First-principles data

compound & space group & method & remark & B/G ratio & speed of longitudinal sound waves [km/s] & transverse sound velocity [km/s] & Debye-averaged speed of sound [km/s] & Debye temperature [K] & minimum lattice thermal conductivity κ$_{min}$ [W/mK] \\
\hline
Sc$_{6}$Co$_{5}$Pt & Cmmm, #65 & r2SCAN & metallic, and in good metals electrons carry most of the heat & 1.64 & 5.46 & 3.16 & 3.51 & 415 & 1.0 \\